Simulation summary

CuGaHg2STe3 (space group Cm), +1.2% biaxial strain parallel to (001) | PBEsol | longest distance from Te to its first shell of neighbours: 2.808 Å | strain normal to the (001) plane: -1.554 %
Ag10SSeTe4 (space group C2), at 3 GPa | r2SCAN | longest distance from Te to its first shell of neighbours: 3.120 Å | change in volume: -7.098 %